| Compound | Space group | Functional | Remark | Result |
|---|---|---|---|---|
| CPbSnTi | P3m1 | GGA-PBEsol | doubtful; another spin order may be lower | total spin moment 0.73 μB per formula unit |
| cesium strontium manganese telluride Cs<sub>4</sub>SrMnTe<sub>4</sub> | I222 | GGA-PBE | - | total spin moment per formula unit 0.00 μB |
| tantalum vanadium tin selenide TaVSn<sub>2</sub>Se<sub>8</sub> | P-1 | SCAN+rVV10 | another spin order may be lower | total spin moment 1.81 μB per formula unit |
| AgBr<sub>6</sub>MnSnTl | R3 | WC | another spin order may be lower | M<sub>tot</sub> 5.0 μB per formula unit |
| sodium calcium yttrium sulfide NaCaYS<sub>3</sub> | Imm2 | r²SCAN | - | net moment per formula unit 0.00 μB |
| VTe2 | C2/m | r2SCAN+rVV10 | the magnetic order is undecided | magnetic moment per formula unit 1.30 μB |
| B<sub>7</sub>Na<sub>3</sub>O<sub>12</sub> | F-43c | r²SCAN | - | total magnetic moment per formula unit 0.00 μ_B |
| TiPtAl intermetallic | P6<sub>3</sub>/mmc | r²SCAN | - | total spin moment per formula unit 0.00 μB |